DFT results

Q: What does r2SCAN give for In₃Cu₈Sc (R3m, #160)?
A: The imaginary dielectric function ε_2 (interband only) at 0.5 eV is 84, the imaginary dielectric function ε_2 (interband only) at 0.75 eV is 61, the imaginary dielectric function ε_2 (interband only) at 1 eV is 71, the imaginary dielectric function ε_2 (interband only) at 1.25 eV is 60, the imaginary dielectric function ε_2 (interband only) at 1.5 eV is 44 and the imaginary dielectric function ε_2 (interband only) at 2 eV is 24.

Task: estimate the r2SCAN result for Na₃InP₂O₈ (C2/m, #12).
Answer: ΔE(VB1–VB2) 0.31 eV

Q: What does r²SCAN+U give for WPO₄F (C2/c, #15)?
A: The net magnetization is 0.00 μB per atom.

Task: estimate the r2SCAN result for B₂₂Fe₇₁Zr₇ glass (remark: a learned potential made the glass).
Answer: harmonic c_V at 100 K 0.223 J g⁻¹ K⁻¹, harmonic c_V at 150 K 0.319 J g⁻¹ K⁻¹, harmonic c_V at 200 K 0.378 J g⁻¹ K⁻¹, harmonic c_V at 250 K 0.416 J g⁻¹ K⁻¹, harmonic c_V at 300 K 0.441 J g⁻¹ K⁻¹ and harmonic c_V at 400 K 0.469 J g⁻¹ K⁻¹

Q: What does r²SCAN+U give for NiInAlO4 (Imma)?
A: The net magnetization is 0.00 μB per atom.

Task: estimate the r²SCAN+U result for KTi2F7 (P2/m).
Answer: electron effective mass m* 5.20 m_e

Q: What does r2SCAN give for GaAgY₃ (Cmcm, #63)?
A: The C44 is 41.6 GPa, the C55 is 31.5 GPa and the C66 is 43.1 GPa.

Q: What does r2SCAN give for Ga₂Ca₅N₄ (Cmce, #64)?
A: The E_f is -0.93 eV per atom.

Q: What does r²SCAN with HSE06 band edges give for the Sbᵢ defect in α-silver antimony disulfide (C2/c, #15) (under the most favorable growth conditions for the defect) (remark: further charges may be stable)?
A: The E_f(q = +2, E_F = E_VBM) is 0.07 eV, the E_f(q = +1, E_F = E_VBM) is 0.98 eV, the E_f(q = 0, E_F = E_VBM) is 2.14 eV and the E_f(q = -1, E_F = E_VBM) is 3.06 eV.

Q: What does r2SCAN give for In₃La₂Ge₂ (C2/m, #12)?
A: The imaginary dielectric function ε_2 (interband only) at 3 eV is 16 and the imaginary dielectric function ε_2 (interband only) at 5 eV is 7.9.

Q: What does r2SCAN give for CeIrGe (Pnma)?
A: The μ_0M is 0.17 T and the spin polarization at the Fermi level is 50 %.

Q: What does r2SCAN give for AlCd₂AgS₄ (I4̄2m, #121)?
A: The rms thermal displacement of S atoms parallel to c at 298 K is 0.117 Å and the rms displacement of S perpendicular to c at 298 K is 0.112 Å.

Task: estimate the HSE06 result for the Sb_Sc defect in ScBa₂SbO₆ (Fm3̄m, #225) (remark: further charges may be stable).
Answer: (2+/0) thermodynamic transition level above the valence band edge 2.90 eV and (2+/0) thermodynamic transition level below the conduction band edge 2.45 eV

Q: What does r²SCAN+U and HSE06 give for Na3VF6 (P21/c)?
A: The high-frequency dielectric constant is 1.98, the vibrational part of the static dielectric constant is 4.92, the real part of the refractive index is 1.41, the birefringence is 0.007, the reflectivity below the band gap is 0.029 and the α_e is 7.25 Å³ per formula unit.

Task: estimate the r²SCAN+U result for Cr2F5 (C2/c).
Answer: stabilization energy of the best altermagnetic state over the best non-altermagnetic state -0.6 meV per magnetic atom

Task: estimate the PBEsol result for LuZr4 (I4/m).
Answer: E_f 0.06 eV per atom

Task: estimate the r2SCAN result for SnSi₄ (Imm2, #44).
Answer: cell length a 3.992 Å, b 19.97 Å, length of lattice vector c 5.679 Å, volumetric mass density 3.390 g/cm^3, mean nearest-neighbor separation 2.402 Å and average distance between Sn and its 4 nearest neighbours 2.570 Å

Task: estimate the LDA result for a (110) slab of GaPdY₂ (Fm3̄m, #225) (film 5.0 angstroms in thickness).
Answer: DOS within ~0.2 eV of E_F 0.962 states/eV per atom

Task: estimate the SevenNet-l3i5 (machine-learned potential) result for AlCuMg₂ (P6₃/mmc, #194).
Answer: E_f -0.09 eV per atom

Task: estimate the r²SCAN+rVV10 result for C₆H₆ClN₅ (P2₁, #4).
Answer: C11 24.3 GPa, C12 18.7 GPa, C13 19.6 GPa, C22 32.3 GPa, C23 11.8 GPa and C33 23.0 GPa

Q: What does PBEsol give for MoZrN (P4/nmm, #129)?
A: The lowest optical phonon frequency at Γ (imaginary shown as negative) is 135.9 1/cm.

Task: estimate the r2SCAN result for the 119Sn Mössbauer spectrum of SnAuLi (P6₃/mmc, #194).
Answer: Sn isomer shift δ (vs. CaSnO₃ or SnO₂) 2.10 mm/s, electric quadrupole splitting at the tin nucleus -1.62 mm/s, electric field gradient V_zz at Sn 19.6 ×10²¹ V/m² and tin electric field gradient (EFG) asymmetry parameter 0.00

Q: What does r²SCAN+rVV10 give for ScSbSe₃ (R3m, #160) (for T = 300 K)?
A: The median speed of heat-carrying phonons along the lowest-κ direction is 1.6 km/s and the median lifetime of phonons carrying heat along the worst-conducting direction is 81 ps.

Q: What does r²SCAN + SOC give for YFe10Si2 (Immm)?
A: The magneto-crystalline anisotropy energy density K_MCA is 0.011 MJ/m³, the MCA energy is 0.0012 meV per magnetic atom and the spin part of the magnetisation is 1.68 T.
Experiment gives YFe10Si2 (ThMn12 type, I4/mmm) a saturation moment per atom of 1.082 μB (77 K).